According to a learned potential, harmonic, on a structure that the potential relaxed and DFT didn't, BiAsO3 in Pna21 has an upper edge divided by lower edge of the lowest-frequency gap in the phonon spectrum computed with a machine-learning force field (1 without a gap) of 1.1, a ZPE (MLIP) of 60.1 meV per atom and a MLIP vibrational entropy S_vib at 298 K of 126.5 J/(mol K).

At the a learned potential, harmonic, on a structure that the potential relaxed and DFT didn't level, LiCr(TeO3)2 in P3 shows an upper edge divided by lower edge of the lowest-frequency gap in the phonon spectrum computed with a machine-learning force field (1 without a gap) of 1.14, a ZPE (MLIP) of 68.4 meV per atom and a MLIP vibrational entropy S_vib at 298 K of 199 J/(mol K).

At the PET-MAD, harmonic, on a structure that the potential relaxed and DFT didn't level, SrAu5Al2As in Pmmn shows an upper edge divided by lower edge of the lowest-frequency gap in the phonon spectrum computed with a machine-learning force field (1 without a gap) of 1.09, a ZPE (MLIP) of 21.9 meV per atom and a MLIP vibrational entropy S_vib at 298 K of 407.7 J/(mol K).

At the PET-MAD, harmonic, on a structure that the potential relaxed and DFT didn't level, RhGa3P2 in Cm shows an upper edge divided by lower edge of the lowest-frequency gap in the phonon spectrum computed with a machine-learning force field (1 without a gap) of 1.11, a ZPE (MLIP) of 39.5 meV per atom and a MLIP vibrational entropy S_vib at 298 K of 175.8 J/(mol K).

According to a learned potential, harmonic, on a structure that the potential relaxed and DFT didn't, Cu4AgBe3 in P4/mmm has an upper edge divided by lower edge of the lowest-frequency gap in the phonon spectrum computed with a machine-learning force field (1 without a gap) of 1.81, a ZPE (MLIP) of 46.2 meV per atom and a MLIP vibrational entropy S_vib at 298 K of 212.8 J/(mol K).

At the a learned potential, harmonic, on a structure that the potential relaxed and DFT didn't level, Co21Cu6Al25Ge2 in R-3m shows an upper edge divided by lower edge of the lowest-frequency gap in the phonon spectrum computed with a machine-learning force field (1 without a gap) of 1.14, a ZPE (MLIP) of 45.4 meV per atom and a MLIP vibrational entropy S_vib at 298 K of 1312 J/(mol K).

According to PET-MAD, harmonic, on a structure that the potential relaxed and DFT didn't, RhZrSbSe5 in C2/m has an upper edge divided by lower edge of the lowest-frequency gap in the phonon spectrum computed with a machine-learning force field (1 without a gap) of 1.08, a ZPE (MLIP) of 26.7 meV per atom and a MLIP vibrational entropy S_vib at 298 K of 308.8 J/(mol K).

At the PET-OMat, harmonic, on a structure that the potential relaxed and DFT didn't level, ZrV2O5 in Cmcm shows an upper edge divided by lower edge of the lowest-frequency gap in the phonon spectrum computed with a machine-learning force field (1 without a gap) of 1, a ZPE (MLIP) of 66.0 meV per atom and a MLIP vibrational entropy S_vib at 298 K of 144.0 J/(mol K).

According to a learned potential, harmonic, on a structure that the potential relaxed and DFT didn't, Ti5GaSb3 in P63/mcm has an upper edge divided by lower edge of the lowest-frequency gap in the phonon spectrum computed with a machine-learning force field (1 without a gap) of 1, a ZPE (MLIP) of 35.2 meV per atom and a MLIP vibrational entropy S_vib at 298 K of 270.0 J/(mol K).

At the PET-OMat, harmonic, on a structure that the potential relaxed and DFT didn't level, Ti4CoIr in Cmmm shows an upper edge divided by lower edge of the lowest-frequency gap in the phonon spectrum computed with a machine-learning force field (1 without a gap) of 1, a ZPE (MLIP) of 37.0 meV per atom and a MLIP vibrational entropy S_vib at 298 K of 172.8 J/(mol K).

At the a learned potential, harmonic, on a structure that the potential relaxed and DFT didn't level, Ni7BeGe4 in Pm (element: Be) shows an upper edge divided by lower edge of the lowest-frequency gap in the phonon spectrum computed with a machine-learning force field (1 without a gap) of 1.06, a ZPE (MLIP) of 35.0 meV per atom, a MLIP vibrational entropy S_vib at 298 K of 372 J/(mol K), a Be phonon band center (MLIP) of 308 cm⁻¹ and a 1D u_rms (Be, 298 K, ML potential) of 0.116 Å.

At the a learned potential, harmonic, on a structure that the potential relaxed and DFT didn't level, Sc9Mo11Ge4Si12 in Pm (element: Ge) shows an upper edge divided by lower edge of the lowest-frequency gap in the phonon spectrum computed with a machine-learning force field (1 without a gap) of 1.02, a ZPE (MLIP) of 47.0 meV per atom, a MLIP vibrational entropy S_vib at 298 K of 846 J/(mol K), a Ge phonon band center (MLIP) of 215 cm⁻¹ and a 1D u_rms (Ge, 298 K, ML potential) of 0.060 Å.

At the a learned potential, harmonic, on a structure that the potential relaxed and DFT didn't level, KNa3CaFe3P4O16 in Pm shows an upper edge divided by lower edge of the lowest-frequency gap in the phonon spectrum computed with a machine-learning force field (1 without a gap) of 1.09, a ZPE (MLIP) of 81.0 meV per atom and a MLIP vibrational entropy S_vib at 298 K of 526 J/(mol K).

At the PET-MAD, harmonic, on a structure that the potential relaxed and DFT didn't level, K2Pb3ThF12 in P-6 (element: F) shows an upper edge divided by lower edge of the lowest-frequency gap in the phonon spectrum computed with a machine-learning force field (1 without a gap) of 1.13, a ZPE (MLIP) of 34.0 meV per atom, a MLIP vibrational entropy S_vib at 298 K of 605 J/(mol K), a F phonon band center (MLIP) of 222 cm⁻¹, an average F force constant (MLIP) of 63 N/m and a 1D u_rms (F, 0 K, ML potential) of 0.070 Å.

According to PET-OMat, harmonic, on a structure that the potential relaxed and DFT didn't, Sr3VO5 in P4/ncc has an upper edge divided by lower edge of the lowest-frequency gap in the phonon spectrum computed with a machine-learning force field (1 without a gap) of 1.53, a ZPE (MLIP) of 49.7 meV per atom and a MLIP vibrational entropy S_vib at 298 K of 241.2 J/(mol K).

At the PET-MAD, harmonic, on a structure that the potential relaxed and DFT didn't level, Ru3Te5 in Cmc21 shows an upper edge divided by lower edge of the lowest-frequency gap in the phonon spectrum computed with a machine-learning force field (1 without a gap) of 1, a ZPE (MLIP) of 28.2 meV per atom and a MLIP vibrational entropy S_vib at 298 K of 279.2 J/(mol K).